Re$_4$Tc in No. 63 was studied in DFT (r2SCAN), where its net magnetic moment μ equals 0.00 μB per atom. β-HfNBr was studied in DFT (r2SCAN), where its net magnetic moment μ equals 0.00 μB per atom. K2BaMnRu2O9 in R-3m was studied in r2SCAN+U, where its net magnetic moment μ equals 0.00 μB per atom. Within r2SCAN+U+rVV10, Sr$_2$FeO$_4$ in No. 64 (remark: the magnetic order is undecided) is found to have a net magnetic moment μ of 0.57 μB per atom. ordered NaI$_{0.75}$Br$_{0.25}$ in No. 221 was studied in r2SCAN+rVV10, where its net magnetic moment μ equals 0.00 μB per atom. Within DFT (r2SCAN), Ir$_2$Pt in No. 164 is found to have a net magnetic moment μ of 0.00 μB per atom. RbH$_2$AsO$_4$ in No. 122 was studied in DFT (r2SCAN), where its net magnetic moment μ equals 0.00 μB per atom. Sr(OH)$_2$·H$_2$O in No. 44 was studied in r2SCAN+rVV10, where its net magnetic moment μ equals 0.00 μB per atom.